At the DFT (PBEsol) level, Mn₂AlPb (I4mm) shows a cell volume (8 atoms) of 125.4 Å³.

At the r2SCANh level, B1 hafnium monocarbide shows a cell volume V of 99.92 Å³, a number of formula units Z of 4 and a volume per atom of 12.49 Å³.

At the r2SCAN+U level, Tl₃MoNF₅ (P1) shows a unit cell volume (Z = 1) of 190.3 Å³ and a volume per atom of 19.03 Å³.

At the r2SCAN meta-GGA level, Sc₆TeO₁₂ (R3̄) shows a unit-cell volume (hexagonal axes, Z = 3) of 647.5 Å³.

At the r2SCAN+rVV10 level, boron trioxide-I shows a cell volume (Z = 3) of 133.2 Å³ and a volume per atom of 8.880 Å³.

At the PET-OMat-S+D3(BJ) (machine-learned potential) level, Rb2NiBi2 (Cmcm) shows a cell volume V (20 atoms) of 673.9 Å³.

According to rev-vdW-DF2, cuprous telluride (Cu₂Te) (Fm3̄m) has a unit cell volume (Z = 4) of 232.0 Å³.

According to PET-OMat-S (machine-learned potential), NbPd2 (Immm) has a volume of the conventional unit cell of 95.93 Å³ and a number of atoms in the cell of 6.

According to DFT (PBEsol), ordered CdS₀.₈Te₀.₂ (R3m) has a unit cell volume (hexagonal axes, 30 atoms) of 796.4 Å³.

According to SevenNet-0 (machine-learned potential), AlB2-type TiB2 (P6/mmm) has a cell volume V (3 atoms) of 25.77 Å³ and a volume per atom of 8.591 Å³.

According to r2SCAN+D3(BJ), perfluoronaphthalene (C₁₀F₈) has a unit cell volume (36 atoms) of 433.6 Å³.

At the r2SCAN meta-GGA level, NiAgPd₂In₂ (P3m1) shows a conventional cell volume of 97.59 Å³, a number of atoms in the cell of 6 and a volume per atom of 16.27 Å³.

At the r2SCAN meta-GGA level, Au₂In₂Bi (P3̄m1) shows a unit-cell volume of 125.8 Å³ and a number of atoms in the cell of 5.

According to DFT (PBEsol), WP (P-6m2) has a unit cell volume (2 atoms) of 28.50 Å³ and a volume per atom of 14.25 Å³.

According to PET-OMat-S (machine-learned potential), Sc₃RuLi₂ (P4/mmm) has a conventional cell volume of 123.0 Å³ and a number of atoms in the cell of 6.

According to DFT (PBEsol), ordered Hf₀.₂₅Ti₀.₇₅N (Cmmm) has a unit cell volume of 157.9 Å³ and a number of atoms in the cell of 16.

According to DFT (PBEsol), K₂PbSb₂ (Ibam) has a unit-cell volume of 813.3 Å³ and a number of formula units Z of 4.

At the r2SCAN+rVV10 level, Tl2MgHfS4 (I-42m) shows a conventional cell volume of 400.6 Å³ and a number of formula units Z of 2.

At the DFT (PBE) level, HfNbO₄ (I4₁/amd) shows a cell volume V (24 atoms) of 255.7 Å³ and a volume per atom of 10.65 Å³.

At the TM level, HfMo2SiC4 (P3m1) shows a volume of the conventional unit cell (8 atoms) of 100.8 Å³ and a volume per atom of 12.60 Å³.

According to SevenNet-0 (machine-learned potential), VNbSi₄ (C2/m) has a unit-cell volume of 167.0 Å³, a number of formula units Z of 2 and a volume per atom of 13.91 Å³.

At the DFT (PBEsol) level, L1₂-ordered Pt₃Ag shows a cell volume V of 61.17 Å³, a number of atoms in the cell of 4 and a volume per atom of 15.29 Å³.

According to DFT (PBEsol), Lu₂PdAg (P4/mmm) has a unit-cell volume (4 atoms) of 82.01 Å³.

According to r2SCAN meta-GGA, K2Zn5As4 (Cmcm) has a unit cell volume of 944.7 Å³ and a number of formula units Z of 4.

According to HSE06+D3, TlAlSb₂ (I4̄2d) has a cell volume (16 atoms) of 499.2 Å³.

According to DFT (PBE), HfTaSi₄ (F222) has a volume of the unit cell of 369.8 Å³ and a number of atoms in the cell of 24.

According to r2SCAN meta-GGA, Li₃Pt₂ (R3̄m) has a cell volume V (hexagonal axes, 15 atoms) of 216.8 Å³.

According to optB86b-vdW, Co₂Sn₃Pb (Fmm2) has a cell volume of 451.5 Å³ and a number of atoms in the cell of 24.

At the r2SCAN+rVV10 level, GdAg₁₂Cd₁₂Ga₁₁Te₃₆ (Cm) shows a unit cell volume of 4585 Å³ and a number of atoms in the cell of 144.

At the DFT-LDA level, anatase-type zirconium dioxide (I4₁/amd) shows a volume of the unit cell (12 atoms) of 166.8 Å³.

At the r2SCAN meta-GGA level, Mn3GaN (Pm-3m) shows a cell volume V of 63.50 Å³ and a number of formula units Z of 1.

At the r2SCAN meta-GGA level, K₂RhGaH₆ (Fm3̄m) shows a unit-cell volume (40 atoms) of 490.8 Å³ and a volume per atom of 12.27 Å³.